DFT results

Crystal  Space group  Theory  Result
tetragonal Pd₂CuSn  I4/mmm, No. 139  TM  cell volume V 120.7 Å³; number of formula units Z 2
bcc Nb  -  PBEsol  unit cell volume (2 atoms) 34.86 Å³; volume per atom 17.43 Å³